First-principles data

r²SCAN run on monoclinic Cs2Al4O7 (space group C2) finished: E_form = -2.92 eV/atom
PBEsol run on tetragonal TiCuAl (space group I4mm) finished: E_form = -0.30 eV/atom